Calculated properties

At the r2SCAN meta-GGA level, tetragonal RuAl2B2 [P4/mbm, no. 127] shows an E_f of -0.35 eV/atom.

At the r2SCAN meta-GGA level, orthorhombic AgCrHfS4 [Imma, no. 74] shows a sulfur 3p band centre (filled states only, valence band top at zero) of -3.17 eV.

At the r2SCAN shifted to the HSE06 gap level, NaTmGeO4 [Pnma] shows a long-wavelength refractive index of 1.72, a clamped-ion dielectric permittivity ε(∞) of 2.96, a refractive index at 589 nm of 1.74, a double refraction at long wavelengths of 0.027, a Δn(589 nm) of 0.028 and a ν_d of 52.

At the r2SCAN meta-GGA level, a-Ge40Se32Si28 (remark: a learned potential made the glass) shows a static relative permittivity of 15.220.

At the r2SCAN meta-GGA level, tetragonal Sc2Zr2FeRuCo2 [I4mm, no. 107] (+2.4% (001) biaxial strain, out-of-plane dimension fixed) shows an average DOS within approximately ±0.2 eV of the Fermi level of 0.388 states/eV per atom, an E(ε) − E(0) of 20.70 meV atom⁻¹ and a direction-averaged in-plane stress σ_ip (positive for tension) of 8.279 GPa.

At the r2SCAN meta-GGA level, monoclinic NaPbCuS2 [P2/c, no. 13] shows a calculated E_g of 1.30 eV.

According to r2SCAN meta-GGA, NiPtP [P21/m] has a V/N of 13.6 A^3/atom.

At the HSE06 hybrid DFT level, antisite germanium on the cadmium sublattice in CdGeP2 chalcopyrite shows a (2+/1+) level relative to the valence band maximum of 0.83 eV, a (2+/1+) level's depth below the conduction band minimum of 0.84 eV, a (1+/0) level relative to the valence band maximum of 1.03 eV and a (1+/0) level's depth below the conduction band minimum of 0.64 eV.

At the r2SCAN meta-GGA level, tetragonal ordered Ag2Te0.5Se2.5 [I4/m, no. 87] shows a product of resistivity and electron mean free path along the least favourable axis of 22.8 ×10⁻¹⁶ Ω m².

At the r2SCAN+U level, monoclinic CuNiP2O7 [C2, no. 5] (T/K = 300) shows a κ_lat (grain size 100 nm) of 1.6 W/m-K, a thermal diffusivity α (lattice only) of 0.64 mm²/s, an isochoric heat capacity Cv of 2.58 MJ/(m³ K) and a heat-capacity-weighted anharmonic phonon linewidth as a percentage of frequency of 6.9.

According to r2SCAN+SOC, trigonal CoNbTe2 [P3m1, no. 156] has a spin splitting of the valence band of 89 meV and a conduction band spin-splitting energy of 57 meV.

According to r2SCAN meta-GGA, orthorhombic NbIr [Pmma, no. 51] has a density of states at the Fermi level of 0.76 per eV per atom.

At the r2SCAN meta-GGA level, monoclinic LiNbAs2O6 [C2, no. 5] shows an energy above the convex hull of 67 meV atom⁻¹, a cohesive energy of 5.05 eV/atom and a mass density of 4.17 g/cm3.

According to r2SCAN meta-GGA, orthorhombic TiRu3O8 [Immm, no. 71] has a mean α_L (1000 K) of 6.7 ppm/°C and a mean α_L (1300 K) of 6.8 ppm/°C.

According to r2SCAN meta-GGA, orthorhombic Pt5Sb2 [Cmcm, no. 63] has a DOS at the Fermi level (SOC included) of 0.53 per eV per atom.

According to r2SCAN+rVV10, Na3La2NpSe6 [C2/m] has a b-axis hole effective mass of 5.7 m₀ and a hole effective mass along the a axis of 12 m₀.